DFT results

According to r²SCAN, BaSnSb2S6 (P21/c) has a unit cell volume of 2106 Å³ and a number of atoms in the cell of 80.